First-principles data

Formula & Symmetry & Theory & Remark & Result \\
\hline
Gd3O4F & I-4m2 & r2SCAN meta-GGA & the magnetic order is undecided & magnetic moment 7.00 μB per formula unit \\
La2SmO4I & P4/mmm & r2SCAN meta-GGA & 4f moments left out & net magnetic moment 0.00 μB/formula unit \\
silicon arsenide & Fd-3m & r2SCAN meta-GGA & - & total magnetic moment 0.00 μB/formula unit \\
MnFe2 & C2/m & DFT (PBE) & - & total spin moment 0.00 μB/formula unit \\
La2CoZrO6 & P4/mmm & DFT (PBE) & another spin order may be lower & total magnetic moment per formula unit 0.96 μB \\
V6InSb & Pm-3 & r2SCAN meta-GGA & - & total spin moment per formula unit 0.00 μB \\
Hf3Co6AlIn2 & Immm & r2SCAN meta-GGA & another spin order may be lower & net moment per formula unit 3.19 μB \\
Ba-122 & I4/mmm & r2SCAN meta-GGA & - & total spin moment per formula unit 0.00 μB \\
Ba2SbCl & R-3m & r2SCAN+rVV10 & - & magnetic moment 0.00 μB per formula unit \\
CrRh2VO6 & P21 & r2SCAN+U & - & total magnetic moment per formula unit 5.0 μB \\
La2HBr3 & C2/m & r2SCAN+rVV10 & - & total magnetic moment per formula unit 0.00 μB \\
Th2RuN3 & Immm & r2SCAN meta-GGA & - & net moment 0.00 μB per formula unit \\